DFT results

Q: What does r2SCAN with HSE06 band edges give for interstitial Co in MgCoBO4 [Pnma] (in the growth that favours it most)?
A: The defect formation energy of the +2 charge state for EF at the valence band edge is -0.08 eV, the defect formation energy of the +1 charge state for EF at the valence band edge is 2.34 eV, the defect formation energy of the 0 charge state for EF at the valence band edge is 5.14 eV and the defect formation energy of the -1 charge state for EF at the valence band edge is 9.30 eV.

Q: What does r2SCAN with HSE06 band edges give for gallium-site silicon (Si_{Ga}) in RbGaCr2O8 [C2/m, No. 12] (in equilibrium with the phases into which the crystal would decompose) (remark: further charges may be stable)?
A: The defect formation energy of the +1 charge state for EF at the valence band edge is -1.11 eV and the defect formation energy of the 0 charge state for EF at the valence band edge is 1.41 eV.